First-principles data

| formula | space group | method | result |
|---|---|---|---|
| cubic ScNb3C3 | Pm-3m | r2SCAN meta-GGA | unit cell volume 89.81 Å³; number of formula units Z 1 |
| orthorhombic Cs2ZnO2 | Ibam | DFT (PBEsol) | cell volume V (20 atoms) 438.3 Å³; volume per atom 21.91 Å³ |
| orthorhombic PdGeS3 | Cmc21 | rev-vdW-DF2 | cell volume V (20 atoms) 429.9 Å³; volume per atom 21.49 Å³ |
| monoclinic SrScTe3 | C2/m | PET-OMat-S (machine-learned potential) | cell volume 751.3 Å³; number of formula units Z 4 |
| orthorhombic LaRuIr2Si2 | Cmmm | r2SCAN meta-GGA | volume of the unit cell (Z = 2) 200.6 Å³ |
| hexagonal Sc3AlN4 | P-6m2 | PET-OMAD-S (machine-learned potential) | unit cell volume 99.10 Å³; number of formula units Z 1; volume per atom 12.39 Å³ |
| monoclinic Bi7SbS12 | Pm | PET-OMAD-S+D3(BJ) (machine-learned potential) | conventional cell volume (20 atoms) 456.2 Å³; volume per atom 22.81 Å³ |
| hexagonal LiY3S3Se2 | P-62m | DFT (PBEsol) | cell volume (Z = 1) 302.9 Å³ |